Simulation summary

- alpha-aluminium oxide (#167), La-Ge pair (La_Al–Ge_Al): HSE06 hybrid DFT (remark: some electrons of Ge_Al–La_Al(-3) may be the host's own; shallow levels aren't counted) most negative thermodynamically stable charge state -3 e
- InGaZnO4 (P2/m), vacancy of O next to a vacancy of O, an ordered alloy: HSE06 hybrid DFT (remark: shallow levels aren't counted) most negative thermodynamically stable charge state 0 e
- aluminium arsenide, vacancy-Te pair (Vac_As–Te_As): HSE06 hybrid DFT (remark: the host may rearrange around Te_As–v_As(-1); Te_As–v_As can rearrange into a lower defect; shallow levels aren't counted) most negative thermodynamically stable charge state -1 e
- zinc telluride, Cl dopant on a Te site (Cl_Te): HSE06 hybrid DFT (remark: the host may rearrange around Cl_Te(-1); shallow levels aren't counted) most negative thermodynamically stable charge state -1 e
- monoclinic hafnium dioxide (#14), vacancy-Mg pair (Vac_O–Mg_Hf): HSE06 hybrid DFT (remark: shallow levels aren't counted) most negative thermodynamically stable charge state -2 e
- zinc-blende Si0.5Ge0.5, vacancy-As pair (Vac_Ge–As_Si), ordered alloy structure: HSE06 hybrid DFT (remark: As_Si–v_Ge(-2) can rearrange into a lower defect; shallow levels aren't counted) most negative thermodynamically stable charge state -2 e
- alpha-quartz silicon dioxide, Mg-Ga pair (Mg_Si–Ga_Si): HSE06 hybrid DFT (remark: Ga_Si–Mg_Si(-3) may not be converged; shallow levels aren't counted) most negative thermodynamically stable charge state -3 e
- tetragonal zirconium orthosilicate (#141), Y-La pair (Y_Zr–La_Zr): HSE06 hybrid DFT (remark: shallow levels aren't counted) most negative thermodynamically stable charge state -2 e
- wurtzite ZnO (P63mc), F on O's site next to N on O's site: HSE06 hybrid DFT (remark: shallow levels aren't counted) most negative thermodynamically stable charge state 0 e